La4As3 (space group I-43d) / anisotropic Eliashberg theory in PBEsol / superconducting temperature by anisotropic Eliashberg theory 4.2 K; vs observed: superconducting temperature 0.65 K (anti-Th3P4 type)